With r2SCAN with HSE06 band edges, we obtain for P on S's site in SrS3 (space group P-421m) (site 2c at 0 0.5 0.19, in the growth that favours it most) (remark: further charges may be stable) a charge-state 0 formation energy (E<sub>F</sub> at the VB maximum) of 2.05 eV and a charge-state -1 formation energy (E<sub>F</sub> at the VB maximum) of 3.14 eV. With HSE06, we obtain for TaBiCaO<sub>5</sub> (space group P2<sub>1</sub>/c) a mean atomic volume of 13.5 Å³ per atom. With r²SCAN, we obtain for TiCs<sub>3</sub>F<sub>7</sub> (space group P4/mbm) a shear modulus of elasticity of 10.7 GPa, an elastic modulus of 28.3 GPa, a Poisson ratio of 0.32, a mass per unit volume of 4.31 g/cm³, a K of 25.2 GPa and a universal anisotropy index A^U of 2.1. With r²SCAN, we obtain for NbTaSnO<sub>6</sub> (space group Cm) a ΔH<sub>f</sub> of -2.58 eV per atom. With r²SCAN, we obtain for Ga<sub>3</sub>Pd<sub>4</sub>La<sub>2</sub>Ca (space group P-4m2) a nearest-neighbour Pd–Ga distance of 2.53 angstrom, a nearest-neighbour Ca–Pd distance of 2.80 angstrom and a nearest-neighbour La–Ga distance of 3.29 angstrom. With r²SCAN, we obtain for Sn<sub>2</sub>Au<sub>2</sub>Y (space group P2<sub>1</sub>/m) a mean net atomic charge of Y from Bader analysis of 1.77 e, a mean net atomic charge of Au from Bader analysis of -1.08 e and a mean net atomic charge of Sn from Bader analysis of 0.20 e. With r2SCAN+U, we obtain for K<sub>3</sub>Fe<sub>2</sub>P<sub>3</sub>O<sub>12</sub> (space group C2/c) a number of electrons in occupied 3p states per K atom of 6.0, an occupied K 3p band center relative to the valence band maximum of -11.39 eV, a number of electrons in occupied 3d states per Fe atom of 5.6, an occupied Fe 3d band center relative to the valence band maximum of -5.70 eV, a number of electrons in occupied 3p states per P atom of 1.0 and an occupied P 3p band center relative to the valence band maximum of -4.93 eV. With r2SCAN with HSE06 band edges, we obtain for CoSi on GaAs(001) (remark: this method failed a lab check: a barrier's change between two contacts on one III–V crystal; this method failed a lab check: a barrier's change between two nitrides or other such compounds on Si or Ge) a Schottky barrier to the conduction band of 0.69 eV and a Schottky barrier to the valence band of 0.54 eV. Calculations on Zn<sub>3</sub>La (space group Cmcm) with r²SCAN yield an elastic constant C<sub>44</sub> of 25.2 GPa, an elastic constant C<sub>55</sub> of 17.4 GPa and an elastic constant C<sub>66</sub> of 22.6 GPa. With r²SCAN, we obtain for Ca<sub>2</sub>SrS<sub>3</sub> (space group P-3m1) a root mean square atomic displacement (Sr, ∥ c, 298 K) of 0.089 angstrom, an rms vibrational amplitude of strontium in a direction perpendicular to c at 298 K of 0.087 angstrom, a root mean square atomic displacement (Ca, ∥ c, 298 K) of 0.090 angstrom, an rms vibrational amplitude of calcium in a direction perpendicular to c at 298 K of 0.092 angstrom, a root mean square atomic displacement (S, ∥ c, 298 K) of 0.088 angstrom and an rms vibrational amplitude of sulfur in a direction perpendicular to c at 298 K of 0.089 angstrom. With B3LYP, we obtain for zirconium trichloride (space group P6<sub>3</sub>/mcm) (remark: it relaxed far from the starting structure) a spin contribution to the Zr magnetic moment of 0.27 μ_B. With r²SCAN, we obtain for RhSbSe (space group Pca2<sub>1</sub>) a number of electrons in occupied 4d states per Rh atom of 8.3, an occupied Rh 4d band center relative to the valence band maximum of -2.33 eV, a number of electrons in occupied 5s states per Sb atom of 1.6, an occupied Sb 5s band center relative to the valence band maximum of -9.15 eV, a number of electrons in occupied 5p states per Sb atom of 3.0 and an occupied Sb 5p band center relative to the valence band maximum of -3.20 eV. Calculations on the 119Sn Mössbauer spectrum of Sc2SnC (space group R-3m) with r²SCAN yield a Sn Mössbauer isomer shift with respect to CaSnO<sub>3</sub> or SnO<sub>2</sub> of 2.22 mm/s, a ΔE<sub>Q</sub>(Sn) of 3.09 mm/s, an electric field gradient V<sub>zz</sub> at Sn of -37.3 ×10²¹ V/m² and a η<sub>Q</sub>(Sn) of 0.00. Calculations on the (10-1) surface of CuSeO4 (space group P21/m) (ending in half a plane of Cu over O) with r²SCAN yield a surface formation energy of 0.46 J/m². Calculations on Cu<sub>3</sub>Y<sub>2</sub>Si (space group Fmmm) with r²SCAN yield an electric field gradient V<sub>zz</sub> at Si of 1.36 ×10²¹ V/m² and a η<sub>Q</sub>(Si) of 0.01. With isotropic Eliashberg theory in r2SCAN, we obtain for NbHf<sub>2</sub>C<sub>3</sub> (space group P-3m1) an isotropic Eliashberg T<sub>c</sub> (r2SCAN) of 3.1 K.